DFT results

YAlGeO5 (space group Pbam) / G0W0 with the Bethe-Salpeter equation (from r²SCAN) / calculated optical gap by G0W0 and the Bethe-Salpeter equation: 6.40 eV / energy of the lowest direct exciton by G0W0 and the Bethe-Salpeter equation: 6.40 eV / calculated binding energy of the exciton that the optical gap counts: 0.49 eV